Simulation summary

* FeCo2Ni (P4/mmm): LDA cell volume 41.33 Å³, number of formula units Z 1, volume per atom 10.33 Å³
* La3Zn2 (P4/mmm): r²SCAN cell volume (Z = 2) 285.6 Å³
* Mg3HgSe4 (P-43m): PBEsol cell volume 214.4 Å³, number of atoms in the cell 8
* Cs2PtF5 (P4/mmm): r²SCAN cell volume (Z = 1) 177.6 Å³